Simulation summary

B2C4Ca9Cl8 (Cmcm) / r²SCAN with spin–orbit coupling / spin-orbit-induced spin splitting in the valence band 0.00 meV / linear-in-k valence-band spin-splitting parameter 0.00 eV Å / conduction-band spin splitting 0.00 meV / spin-splitting coefficient αCB 0.00 eV Å
HgPbP14 (Pnma) / r²SCAN with spin–orbit coupling / spin-orbit-induced spin splitting in the valence band 0.00 meV / linear-in-k valence-band spin-splitting parameter 0.00 eV Å / conduction-band spin splitting 0.00 meV / spin-splitting coefficient αCB 0.00 eV Å
F2O5Pa2Rb2 (I4/mmm) / r²SCAN with spin–orbit coupling / spin-orbit-induced spin splitting in the valence band 0.00 meV / linear-in-k valence-band spin-splitting parameter 0.00 eV Å / conduction-band spin splitting 0.00 meV / spin-splitting coefficient αCB 0.00 eV Å
AsKMgSe3 (P2_1/m) / r²SCAN with spin–orbit coupling / spin-orbit-induced spin splitting in the valence band 0.00 meV / linear-in-k valence-band spin-splitting parameter 0.00 eV Å / conduction-band spin splitting 0.00 meV / spin-splitting coefficient αCB 0.00 eV Å